DFT results

r2SCAN gives AgTeO$_{3}$ (space group P2$_{1}$/c) an average Bader volume per Ag atom of 17.6 Å³, an average Bader volume per Te atom of 12.4 Å³ and an average Bader volume per O atom of 12.9 Å³.
r²SCAN+rVV10 gives La$_{4}$BBrCl$_{4}$ (space group C2/m) a mean atomic volume of 30.0 Å³/atom.
SCAN predicts that the (010) surface of SrHN (space group Cmcm) (12.6 Å film) (remark: doubtful: it includes the strain energy of another functional's geometry) has a surface energy per unit area of 0.65 J/m².
r2SCAN gives Pd$_{2}$PtSn$_{4}$ (space group R$\bar{3}$m) a λ$_{dip}$ (reflectance) of 650 nm and a reflectivity at the dip of 57 %.
r2SCAN predicts that LiAc3Ru2O9 (space group P-3m1) has a magnetisation μ$_{0M}$ of 0.25 T and a spin polarisation at the Fermi level of -100 %.
r²SCAN+D4 gives the (100) surface plane of (C$_{16}$H$_{17}$ONTe)(C$_{16}$H$_{17}$O$_{2}$N) (space group P1) a surface energy per unit area of 0.11 J/m².
r2SCAN predicts that Na$_{2}$PdS$_{2}$ (space group Cmc2$_{1}$) has a formation energy of -1.01 eV per atom.
GLLB-SC gives InGa$_{4}$P$_{2}$As$_{3}$ (space group Imm2) (uniaxial [010] strain of -3%) an average electron effective mass of 0.07 mₑ.
r²SCAN+rVV10 predicts that a-Ta-Hf-O (cation ratio Ta:Hf = 64:36) (remark: a learned potential made the glass) has a 300 K min. thermal conductivity (Cahill-Pohl) of 0.76 W m-1 K-1, a high-temperature minimum thermal conductivity (Cahill model) of 0.81 W m-1 K-1, a longitudinal wave velocity of 4.01 km s⁻¹ and a v$_{T}$ of 2.21 km s⁻¹.
r2SCAN gives CaAgAl (space group Imma) an Ag 4d PDOS per atom integrated over occupied states of 9.8, an occupied Ag 4d band centre relative to E$_{F}$ of -5.34 eV, an Al 3p PDOS per atom integrated over occupied states of 2.9 and an occupied Al 3p band centre relative to E$_{F}$ of -2.48 eV.
r2SCAN gives TiRhPd$_{2}$ (space group P4/mmm) a palladium electric field gradient (V$_{zz}$) of -5.16 ×10²¹ V/m², a Pd quadrupolar asymmetry parameter η$_{Q}$ of 0.22, a Pd quadrupolar coupling constant C$_{Q}$ (absolute value) of 82.3 MHz and a highest nuclear quadrupole resonance frequency of palladium of 24.5 MHz.
PBEsol gives MgHg$_{3}$ZnTe$_{5}$ (space group R3m) a K$_{0}$ of 42 GPa.